First-principles data

With r2SCAN+rVV10, we obtain for a-Al32.9Lu4.8Si2O60.4 (remark: a learned potential made the glass; this method failed its lab check; its conductivities tend to be low) a vibrational thermal conductivity at 100 K in the Allen–Feldman model of 0.447 W/m-K, a vibrational thermal conductivity at 150 K in the Allen–Feldman model of 0.708 W/m-K, a vibrational thermal conductivity at 200 K in the Allen–Feldman model of 0.911 W/m-K, a vibrational thermal conductivity at 250 K in the Allen–Feldman model of 1.06 W/m-K, a vibrational thermal conductivity at 400 K in the Allen–Feldman model of 1.32 W/m-K and a vibrational thermal conductivity at 500 K in the Allen–Feldman model of 1.40 W/m-K.